Calculated properties

With r²SCAN+U, we obtain for the (0 1 0) surface of Ba2ClF7Ni2 (#11) (outermost layer half a layer of F, subsurface Ba2Ni2ClF) an on-site magnetic moment μ of the outermost Ni atoms of 1.71 Bohr magnetons.

Calculations on MoSi2-type AlCr2 (+2% uniaxial deformation along [100]) with r2SCAN meta-GGA yield a minimum optical phonon frequency ω_min at the Γ point (imaginary modes negative) of 228.7 cm^-1.